Computed values

r2SCAN+rVV10 gives amorphous C48N22Si16H14 at 2.307 g/cm³ (remark: a learned potential made the glass; this method failed its lab check; its conductivities tend to be low) a vibrational thermal conductivity at 600 K in the Allen–Feldman model of 1.54 W/mK.